Computed values

| crystal | theory | remark | result |
|---|---|---|---|
| rhombohedral MgPdF6(01-12)/rhombohedral lanthanum aluminate (0001) junction | r2SCAN+rVV10 with HSE06 band edges | - | valence-band offset (MgPdF6 minus LaAlO3) -1.87 eV; conduction-band offset (MgPdF6 minus LaAlO3) -2.88 eV |
| orthorhombic AlInN2(010) [wurtzite (10-10)]/cubic lanthanum nitride (100) junction | r2SCAN+rVV10 with HSE06 band edges | - | valence-band offset (AlInN2 minus LaN) -1.07 eV; conduction-band offset (AlInN2 minus LaN) 0.80 eV |
| 4H silicon carbide (10-10)/enargite Cu3AsS4(110) junction | r2SCAN+rVV10 with HSE06 band edges | - | valence-band offset (SiC minus Cu3AsS4) -0.66 eV; conduction-band offset (SiC minus Cu3AsS4) 1.51 eV |
| orthorhombic lead zirconate (001)/tetragonal AlGaAs2(100) [zincblende (110)] junction | r2SCAN+rVV10 with HSE06 band edges | - | valence-band offset (PbZrO3 minus AlGaAs2) -2.59 eV; conduction-band offset (PbZrO3 minus AlGaAs2) -0.808 eV |
| F-43m ZnSe(110) on P-4m2 AlInAs2(100) [zincblende (110)], fit 3 | HSE06 | this method missed its lab check | valence-band offset (ZnSe minus AlInAs2) -0.89 eV; conduction-band offset (ZnSe minus AlInAs2) 0.05 eV |
| tetragonal zinc tin arsenide (100)/tetragonal zinc tin phosphide (100) junction, fit 2 | r2SCAN+rVV10 with HSE06 band edges | not checked against measurements | valence-band offset (ZnSnAs2 minus ZnSnP2) 0.48 eV; conduction-band offset (ZnSnAs2 minus ZnSnP2) -0.59 eV |
| half-Heusler HoNiSb(100)/cubic germanium(100) junction | r2SCAN+rVV10 with HSE06 band edges | 4f levels left out | valence-band offset (HoNiSb minus Ge) -0.176 eV; conduction-band offset (HoNiSb minus Ge) -0.433 eV |
| cubic lutetium oxide (110)/cubic yttrium oxide (110) junction | r2SCAN+rVV10 with HSE06 band edges | - | valence-band offset (Lu2O3 minus Y2O3) 0.204 eV; conduction-band offset (Lu2O3 minus Y2O3) 0.241 eV |
| marcasite-type osmium diantimonide (101)/orthorhombic ruthenium diantimonide (101) junction | r2SCAN+rVV10 with HSE06 band edges | - | valence-band offset (OsSb2 minus RuSb2) -0.102 eV; conduction-band offset (OsSb2 minus RuSb2) 0.261 eV |
| trirutile magnesium tantalate (101)/wolframite indium niobate (010) junction | r2SCAN+rVV10 with HSE06 band edges | - | valence-band offset (MgTa2O6 minus InNbO4) -0.53 eV; conduction-band offset (MgTa2O6 minus InNbO4) -0.96 eV |
| cubic boron phosphide (111)B/silicon carbide (111)A (F-43m) junction, fit 4 | r2SCAN+rVV10 with dielectric-dependent hybrid r2SCAN band edges | not checked against measurements | valence-band offset (BP minus SiC) 1.39 eV; conduction-band offset (BP minus SiC) 0.79 eV |
| orthorhombic indium vanadate (010)/monoclinic strontium metaniobate (101) junction | r2SCAN+rVV10 with HSE06 band edges | - | valence-band offset (InVO4 minus SrNb2O6) -0.20 eV; conduction-band offset (InVO4 minus SrNb2O6) -0.06 eV |
| tetragonal silver aluminum sulfide (101)/tetragonal zinc germanium phosphide (101) junction, fit 3 | r2SCAN+rVV10 with HSE06 band edges | this method missed its lab check | valence-band offset (AgAlS2 minus ZnGeP2) -0.68 eV; conduction-band offset (AgAlS2 minus ZnGeP2) 0.64 eV |
| orthorhombic strontium carbonate (001)/hexagonal tungsten diselenide (0001) junction | r2SCAN+rVV10 with HSE06 band edges | - | valence-band offset (SrCO3 minus WSe2) -0.667 eV; conduction-band offset (SrCO3 minus WSe2) 4.32 eV |
| rhombohedral rubidium iodate (11-20)/cubic carbon(110) junction | r2SCAN+rVV10 with HSE06 band edges | - | valence-band offset (RbIO3 minus C) 0.0424 eV; conduction-band offset (RbIO3 minus C) -1.67 eV |
| I4/mmm Ba2ZrS4(001) on P63/mmc Li3P(0001) | r2SCAN+rVV10 with HSE06 band edges | - | valence-band offset (Ba2ZrS4 minus Li3P) -1.44 eV; conduction-band offset (Ba2ZrS4 minus Li3P) -1.36 eV |
| Cmcm TlI(001) on P-4m2 AlGaAs2(100) [zincblende (110)] | r2SCAN+rVV10 with HSE06 band edges | - | valence-band offset (TlI minus AlGaAs2) -1.13 eV; conduction-band offset (TlI minus AlGaAs2) -0.631 eV |
| P41212 SiO2(001) on I-43d Bi4Si3O12(100) | r2SCAN+rVV10 with HSE06 band edges | - | valence-band offset (SiO2 minus Bi4Si3O12) -1.11 eV |
| rhombohedral RbLaO2(10-14)/orthorhombic palladium disulfide (001) junction | r2SCAN+rVV10 with HSE06 band edges | - | valence-band offset (RbLaO2 minus PdS2) -0.44 eV; conduction-band offset (RbLaO2 minus PdS2) 3.40 eV |
| tetragonal Sr4P2O(101)/rhombohedral zinc metagermanate (0001) junction | r2SCAN+rVV10 with HSE06 band edges | - | valence-band offset (Sr4P2O minus ZnGeO3) 2.74 eV; conduction-band offset (Sr4P2O minus ZnGeO3) 0.182 eV |
| PbFCl-type barium hydride chloride (001)/orthorhombic tetraindium tritelluride (010) junction | r2SCAN+rVV10 with HSE06 band edges | - | valence-band offset (BaHCl minus In4Te3) -1.79 eV; conduction-band offset (BaHCl minus In4Te3) 2.18 eV |
| rhombohedral calcium cyanamide (01-12)/hexagonal boron nitride (0001) junction | r2SCAN+rVV10 with HSE06 band edges | - | valence-band offset (CaCN2 minus BN) 1.49 eV; conduction-band offset (CaCN2 minus BN) 0.83 eV |
| monoclinic Bi2In4S9(001)/cubic silicon(110) junction, fit 2 | r2SCAN+rVV10 with HSE06 band edges | - | valence-band offset (Bi2In4S9 minus Si) -1.02 eV; conduction-band offset (Bi2In4S9 minus Si) 0.172 eV |
| rhombohedral indium borate (10-14)/silica(100) (I-42d) junction | r2SCAN+rVV10 with HSE06 band edges | - | valence-band offset (InBO3 minus SiO2) 0.54 eV; conduction-band offset (InBO3 minus SiO2) -2.52 eV |